crystal	space group	functional	remark	minimum phonon frequency (negative if imaginary) [1/cm]	highest lattice vibrational frequency [1/cm]	maximum ωLO(Γ) [1/cm]
monoclinic AgF6K3	P21/c	r2SCAN meta-GGA	has imaginary modes	-29	470	470